cubic ZrFe4Al (F-43m) was studied in r2SCAN, where its bare conduction-electron plasma energy E_p equals 3.24 eV, its solar energy absorption of an opaque layer equals 40 %, its visible light transmission (VLT) through a 10 nm film equals 21 % and its average interband ε₂ between 800 and 2500 nm equals 51. monoclinic HfZrRh2Sb2 (Pm) was studied in r2SCAN, where its heat of formation equals -1.10 eV/atom. Within r2SCAN, tetragonal Ti4MoC4 (I4/m) is found to have an electric field gradient V_zz at Ti of 2.34 ×10²¹ V/m², an EFG asymmetry parameter η at the Ti site of 0.41, an abs(C_Q) for Ti of 14.0 MHz, a highest-frequency Ti NQR line of 2.94 MHz, an electric field gradient V_zz at Mo of 20.3 ×10²¹ V/m² and an EFG asymmetry parameter η at the Mo site of 0.00. tetragonal Sc9Os6Te2 (P4mm) was studied in r2SCAN, where its crystallographic density D_x equals 8.60 g/cc, its decomposition energy ΔE_d (compound minus competing phases) equals 69 meV/atom, its atomisation energy per atom equals 5.84 eV/atom and its total density of states (TDOS) at E_F equals 0.56 per eV per atom.